With DFT (r2SCAN), we obtain for LuCuO2 in P6_3/mmc a static dielectric constant κ of 10.5.

Calculations on CaNbO2N in Pmc21 with DFT (r2SCAN) yield a static dielectric constant κ of 54.5.

Calculations on AgAlSTe in Cc with DFT (r2SCAN) yield a static dielectric constant κ of 8.9.

With DFT-PBEsol, we obtain for CsLi2TeI in I4mm a static dielectric constant κ of 8.1.

With DFT-PBEsol, we obtain for AlGaSe3 in Pmm2 (1 + 1 superlattice) (remark: doubtful) a static dielectric constant κ of 10.4.

Calculations on KNaTeO3·3H2O in P31c with DFT (r2SCAN) yield a static dielectric constant κ of 5.7.

With DFT (r2SCAN), we obtain for ordered Ba0.75Sr0.25F2 in I4/mmm a static dielectric constant κ of 7.5.

With DFT (r2SCAN), we obtain for BiRhS in P213 a static dielectric constant κ of 32.1.

Calculations on Na3SbS3 in P213 with DFT (r2SCAN) yield a static dielectric constant κ of 11.7.

Calculations on Mg2Ge2As3P in C2 with DFT (r2SCAN) yield a static dielectric constant κ of 11.7.

With DFT (r2SCAN), we obtain for BaMgZn2F8 in P-1 a static dielectric constant κ of 7.5.

With r²SCAN+U and HSE06, we obtain for RbVF4·2H2O in C2/c a static dielectric constant κ of 5.5.